DFT results

| Formula | Symmetry | Method | Result |
|---|---|---|---|
| BaGaH₅ | F-43m, cubic | PET-OMAD-S+D3(BJ) (machine-learned potential) | volume of the conventional unit cell (28 atoms) 304.3 Å³; volume per atom 10.87 Å³ |
| Ni (nickel) | - | MACE-MPA-0 (machine-learned potential) | unit cell volume 43.66 Å³; number of atoms in the cell 4 |
| AlHf₆Zn | P4/mmm, tetragonal | r2SCAN | unit cell volume (Z = 1) 159.4 Å³; volume per atom 19.92 Å³ |
| ordered Nb₀.₅Ta₀.₅ | Cmmm, orthorhombic | PBEsol | unit cell volume 70.92 Å³; number of atoms in the cell 4; volume per atom 17.73 Å³ |
| NiPt₂Zn | Cmmm, orthorhombic | r2SCAN | cell volume V 108.0 Å³; number of formula units Z 2 |
| GeO₈Pb₃ | P2, monoclinic | PBEsol | unit-cell volume (Z = 1) 150.9 Å³ |
| AlFe₄Ga₃Ge₄ | I4mm, tetragonal | SevenNet-l3i5 (machine-learned potential) | conventional cell volume (24 atoms) 352.0 Å³; volume per atom 14.67 Å³ |
| Ag₃BaO₆Pb₂ | C2/m, monoclinic | MACE-MPA-0 (machine-learned potential) | volume of the unit cell 407.2 Å³; number of formula units Z 2; volume per atom 16.97 Å³ |
| RuV₃ | Immm, orthorhombic | r2SCAN+SOC | conventional cell volume 105.3 Å³; number of formula units Z 2; volume per atom 13.16 Å³ |
| CCoCuLa₂ | P4/mmm, tetragonal | r2SCAN | volume of the conventional unit cell 101.5 Å³; number of formula units Z 1 |
| IrRh | I41/amd | LAK | unit-cell volume (8 atoms) 116.1 Å³ |
| KAg3S2 | Fd-3m | r2SCAN+rVV10 | unit cell volume (96 atoms) 2163 Å³ |
| La2Au2Zn4InGa | C222 | AM05 | unit cell volume (20 atoms) 397.8 Å³ |
| GeSi3 | P-6m2 | r2SCAN | unit cell volume (8 atoms) 165.5 Å³; volume per atom 20.68 Å³ |
| ZrS₂ (zirconium disulfide) | Pca2₁, orthorhombic | GFN1-xTB (tight binding) | conventional cell volume 244.5 Å³; number of formula units Z 4 |
| N₁₆RhY₇Zr₈ | P-1, triclinic | PBEsol | unit-cell volume (32 atoms) 407.0 Å³; volume per atom 12.72 Å³ |
| ScIn3O6 | Pcca | r2SCAN | cell volume V 1025 Å³; number of formula units Z 8 |
| CdK₂O₇P₂ | C2/c, monoclinic | r2SCAN | cell volume V (48 atoms) 665.3 Å³; volume per atom 13.86 Å³ |
| O₅Y₂Zn₂ | Pnma, orthorhombic | r2SCAN | conventional cell volume (Z = 4) 454.0 Å³ |
| CaIr₂O₅ | Pnnm, orthorhombic | r2SCAN | unit cell volume 366.1 Å³; number of atoms in the cell 32 |
| BiScSe2 | R-3m | r2SCAN+rVV10 | volume of the conventional unit cell (hexagonal axes) 326.4 Å³; number of atoms in the cell 12; volume per atom 27.20 Å³ |
| Ga₅In₃O₁₂ | Ia-3d, cubic | HSE06+D3 | cell volume V 1736 Å³; number of formula units Z 8; volume per atom 10.85 Å³ |
| InLuNb₂O₈ | Cm, monoclinic | r2SCAN | cell volume V (24 atoms) 348.9 Å³; volume per atom 14.54 Å³ |
| MnTe₃V₂ | P6₃/mcm, hexagonal | r2SCAN | unit cell volume (Z = 2) 283.3 Å³ |
| WTiO4 | P21/c | PBE | conventional cell volume 133.6 Å³; number of atoms in the cell 12 |
| PdGaAl | F-43m | r2SCAN+rVV10 | unit cell volume (Z = 4) 204.0 Å³ |
| BrIN₂Zn₄ | R-3m, rhombohedral | PET-MAD-S 1.6 (machine-learned potential) | unit cell volume (hexagonal axes) 372.4 Å³; number of atoms in the cell 24 |
| BiNa₂O₆Ta | P4/mmm, tetragonal | PBE | unit cell volume 136.1 Å³; number of atoms in the cell 10 |
| spinel Zn2SnO4 | Fd-3m | PBEsol+U+SOC | volume of the conventional unit cell (Z = 8) 646.2 Å³ |
| CuLiO₆Os₂ | R32, rhombohedral | MACE-MPA-0 (machine-learned potential) | unit cell volume (hexagonal axes, Z = 3) 307.6 Å³ |
| PtSe | P4₂/mmc, tetragonal | HSE06 | volume of the unit cell 86.44 Å³; number of atoms in the cell 4 |
| BeBi₂Cs₄ | R-3m, rhombohedral | r2SCAN | unit cell volume (hexagonal axes, 21 atoms) 1116 Å³; volume per atom 53.16 Å³ |